Calculated properties

| formula | space group | functional | lightest principal electron mass [m_e] | effective electron mass m_n* in the direction of largest mass [m_e] | electron density-of-states effective mass [m_e] | energy of the next band above the CBM at the same k-point, relative to the CBM [eV] | minimum CB to CB+1 separation ΔE_min around the CBM [eV] | average effective mass of holes [m_e] |
|---|---|---|---|---|---|---|---|---|
| RbInO2 | R-3m | a calculation of effective masses (r²SCAN on HSE06's structure, without spin-orbit coupling) | 0.29 | 0.37 | 0.31 | 2.96 | 2.83 | 2.46 |